Computed values

crystal, space group, theory, net magnetic moment μ [μB/atom]
In4O, "P-3m1, trigonal", DFT-r2SCAN, 0.0
Tl2CrCl5, "P4/mmm, tetragonal", r2SCAN+U+rVV10, 0.0